Computed values

In5PtSc (P4/mmm)
functional: r2SCAN meta-GGA
Re(ε) at 633 nm: -6.6
imaginary permittivity ε″ at 633 nm: 29

Ge2IrLa3Sn3 (P-62m)
functional: r2SCAN meta-GGA
Re(ε) at 633 nm: 6.5
imaginary permittivity ε″ at 633 nm: 17

RhRuSc6 (I4/mmm)
functional: r2SCAN meta-GGA
Re(ε) at 633 nm: 2.3
imaginary permittivity ε″ at 633 nm: 13

W2RuB2 (Pnnm)
functional: r2SCAN meta-GGA
Re(ε) at 633 nm: 0.24
imaginary permittivity ε″ at 633 nm: 32

AuPb3 (I-42m)
functional: r2SCAN meta-GGA
Re(ε) at 633 nm: -20
imaginary permittivity ε″ at 633 nm: 28

BaCu2EuSb2 (P-3m1)
functional: r²SCAN+rVV10
Re(ε) at 633 nm: 17
imaginary permittivity ε″ at 633 nm: 20

AlMgPd4Sc2 (R-3m)
functional: r2SCAN meta-GGA
Re(ε) at 633 nm: -3.0
imaginary permittivity ε″ at 633 nm: 5.9

NiRuTi2 (P4/mmm)
functional: r2SCAN meta-GGA
Re(ε) at 633 nm: 12
imaginary permittivity ε″ at 633 nm: 17

ordered Ta0.5Nb1.5GaC (P3m1)
functional: r2SCAN meta-GGA
Re(ε) at 633 nm: 8.0
imaginary permittivity ε″ at 633 nm: 17

Sc2MgRh4Ga (R-3m)
functional: r2SCAN meta-GGA
Re(ε) at 633 nm: -5.0
imaginary permittivity ε″ at 633 nm: 16

As4InLa2Rh3 (P-4m2)
functional: r2SCAN meta-GGA
Re(ε) at 633 nm: 3.3
imaginary permittivity ε″ at 633 nm: 16

Fe2NRuZn (P4/mmm)
functional: r2SCAN meta-GGA
Re(ε) at 633 nm: 0.58
imaginary permittivity ε″ at 633 nm: 21

GeRh2SiY (I4mm)
functional: r2SCAN meta-GGA
Re(ε) at 633 nm: -1.4
imaginary permittivity ε″ at 633 nm: 17

In2NbPd9 (P4/mmm)
functional: r2SCAN meta-GGA
Re(ε) at 633 nm: -8.4
imaginary permittivity ε″ at 633 nm: 41

copper sesquioxide (Cu2O3) (Cmmm)
functional: r2SCAN meta-GGA
Re(ε) at 633 nm: 0.70
imaginary permittivity ε″ at 633 nm: 14

Cr5Rh (P4/mmm)
functional: r2SCAN meta-GGA
Re(ε) at 633 nm: 8.5
imaginary permittivity ε″ at 633 nm: 27